[r2SCAN+U with the gap of HSE06, with independent particles] orthorhombic LaFeO3 [Pnma]: imaginary part of the film's refractive index at 365 nm = 0.00, film refractive index at 365 nm = 2.56
[r2SCAN, with independent particles] Ta3Fe3O [Fd-3m]: imaginary part of the film's refractive index at 365 nm = 2.83, film refractive index at 365 nm = 2.81
[r2SCAN, with independent particles] Ir4Ru5 [I4/mmm, no. 139]: imaginary part of the film's refractive index at 365 nm = 4.41, film refractive index at 365 nm = 2.10
[r2SCAN, with independent particles] H4Ti3 [Fd-3m, no. 227]: imaginary part of the film's refractive index at 365 nm = 3.01, film refractive index at 365 nm = 2.22
[r2SCAN, with independent particles] Cu3Ni [Pm-3m, no. 221]: imaginary part of the film's refractive index at 365 nm = 2.61, film refractive index at 365 nm = 1.55
[r2SCAN with the gap of HSE06, with independent particles] LiPtScSi [F-43m, no. 216]: imaginary part of the film's refractive index at 365 nm = 3.02, film refractive index at 365 nm = 3.74